Co$_3$SiC (Cmcm, orthorhombic) | GGA-PBEsol | energy of formation: -0.2 eV per atom
CmS$_2$ (P2$_1$/c, monoclinic) | HSE | computed least direct gap: 1.30 eV | computed band gap with spin-orbit coupling: 1.28 eV
BaSrAuN(10$\bar{1}$1) surface (R3m, rhombohedral) | r²SCAN | surface energy: 0.5 J/m²
CsRb$_3$Tl$_2$In$_2$Te$_4$ (Pm, monoclinic) | HSE | computed band gap: 1.5 eV
Hf2Cr3Al (R-3m), neutral Al-on-Hf antisite, 24-atom cell, from the pure elements | PET-MAD-S 1.6 (machine-learned potential) | defect formation energy: 0.6 eV
MgTaPd$_2$ (P4/mmm, tetragonal) | r²SCAN | electrons per atom (filled shells, Ta 5d): 4.0 | band centre from the Fermi level (filled shells, Ta 5d): -2.44 eV | electrons per atom (filled shells, Pd 4d): 9.3 | band centre from the Fermi level (filled shells, Pd 4d): -3.72 eV
Pd (001)/BeAl$_2$O$_4$ (101) (olivine type) interface | r2SCAN+rVV10 (remark: this method failed a lab check: a work of adhesion's change between two substrates) | work of separation: 1.49 J/m² | work of adhesion (at most twice the metal's surface energy): 1.49 J/m² | contact angle: 107 degrees
Rb$_8$Fe$_2$O$_7$(010) surface (P2$_1$/c, monoclinic), Rb-terminated, with Rb, O, FeO$_2$, Rb, Rb, O, Rb, Rb, FeO$_2$, O, Rb, Rb, Rb, Rb, O, FeO$_2$, Rb and Rb beneath | r2SCAN+U | moment within spheres of topmost atoms (Fe): 3.69 μB